Simulation summary

| crystal | functional | remark | result |
|---|---|---|---|
| F-43m AlSb(110)/F-43m ZnTe(110) | DFT-HSE06 | this method missed its lab check | conduction band lineup (AlSb measured from ZnTe) 0.05 eV |
| Pnma SnS(100)/R-3m Al4C3(0001) | r²SCAN+rVV10 with HSE06 band edges | - | conduction band lineup (SnS measured from Al4C3) -0.99 eV |